Mg2HfZrN4 [P2/m] / r2SCAN / C44: 148 GPa / C55: 115 GPa / C66: 134 GPa / C15: 31.8 GPa / C25: -37.9 GPa / C35: -32.1 GPa
a-SiAlO$_{x}$ (Si:Al = 62:38) / r²SCAN with HSE06's shift (remark: a learned potential made the glass) / calculated optical band gap E$_{g}$ from the Tauc plot: 6.589 eV / refractive index at 633 nm: 1.504
Li$_{2}$CaNpBr$_{8}$ [P$\bar{1}$, triclinic] / r²SCAN+U / ΔE$_{hull}$: 35 meV per atom / density: 3.98 g/cm^3
Hf$_{3}$Au$_{2}$Al [Fd$\bar{3}$m, cubic] / r2SCAN / unscreened Drude plasma energy: 2.01 eV / lowest plasmon energy: 16.02 eV / −Re(ε)/Im(ε) at a wavelength of 633 nm: 0.12 / fraction of incident sunlight absorbed by an opaque specimen: 42 % / luminous transmittance T$_{lum}$ for a 10 nm thin film: 26 % / mean imaginary dielectric constant ε₂ due to interband transitions at wavelengths of 800 to 2500 nm: 43
Ti$_{0.881}$Ge$_{0.119}$O$_{2}$ [P4$_{2}$/mnm, tetragonal], random alloy / r2SCAN / mean separation between nearest-neighbor germanium and oxygen atoms: 1.90 Å / mean separation between nearest-neighbor titanium and oxygen atoms: 1.96 Å
a-LaSiO (atomic ratio La:Si:O = 18.2:18.2:63.6), $\mathrm{Ca_{La}}$ center, E$_{F}$ = E$_{VBM}$, μ_Ca = E(fcc Ca), μ_La = E(dhcp La), energies per atom, average over sites / r2SCAN (remark: the same calculation in HSE06 failed its lab check; a learned potential made the glass) / formation energy E^f[X^q] at q = 0: 3.52 eV / formation energy E^f[X^q] at q = -1: 4.01 eV
P4/nmm LaOF(001) on C2/c Ba2ZnO3(001) / r²SCAN+rVV10 / ideal work of separation: 1.16 J m-2 / shortest interfacial contact distance: 2.58 Å / interface dipole: 1.89 eV
Sc$_{3}$Ag$_{2}$Al [Cmmm, orthorhombic] / r2SCAN / resistivity × MFP, worst axis: 14.5 ×10⁻¹⁶ Ω m²
In$_{3}$Ga$_{4}$P$_{6}$As [R3m, rhombohedral], -1.5% biaxial strain parallel to (0001) / r²SCAN+D3(BJ) / strain-induced change in total energy: 5.499 meV per atom / average in-plane stress (tensile positive): -2.655 GPa
delafossite CuInO2 [R-3m], In vacancy, in the growth that favours it most / r²SCAN with HSE06 band edges (remark: further charges may be stable) / defect formation energy at mid-gap: 4.11 eV
La$_{4}$GePS$_{2}$ [P2/m, monoclinic] / r²SCAN+rVV10 / spectral position of the reflectivity minimum: 600 nm / minimum reflectance of the dip: 26 %
ZnGaON [Pca2$_{1}$, orthorhombic], $\mathrm{V_{N}}$ center / r²SCAN with HSE06 band edges (remark: further charges may be stable) / zero-phonon line (ZPL) for electron capture at q = +3: 1.95 eV / lattice relaxation energy for electron capture by the +3 charge state: 0.91 eV / average phonon energy ⟨ħω⟩ for electron trapping at a defect of charge +3: 35 meV / lower bound on the Huang–Rhys factor S for electron capture in charge state +3: 26.5 / configuration-coordinate crossing-point barrier for electron capture by the +3 charge state: 0.29 eV / emission maximum assuming radiative electron capture by a center of charge +3: 1.04 eV
Al2SbP [P-4m2] / HSE06 + spin-orbit coupling / Seebeck coefficient at zero doping and T = 600 K: -192 uV/K / Seebeck coefficient at zero doping and T = 900 K: -129 uV/K
NaBaTaReO6 [F-43m] / HSE06 / calculated E$_{gap}$: 0.93 eV
SrY$_{2}$F$_{8}$ [C2, monoclinic] / HSE06 / calculated minimum direct band gap: 8.94 eV / calculated band gap with SOC: 8.94 eV
ScGa7N8 [Cm], N on Ga's site, site 4b at 0.34 0.25 0.17, in the growth that favours it most / r²SCAN with HSE06 band edges (remark: further charges may be stable) / formation energy at the VBM for charge state +2: 5.01 eV / formation energy at the VBM for charge state +1: 6.30 eV / formation energy at the VBM for charge state 0: 7.97 eV / formation energy at the VBM for charge state -1: 10.35 eV / formation energy at the VBM for charge state -2: 14.12 eV